{"compound": "Cd6SeS3Te2", "space_group": "C2", "method": "HSE06", "average bond length from Se to its 4 closest atoms [Å]": 2.670, "average bond length from S to its 4 closest atoms [Å]": 2.579}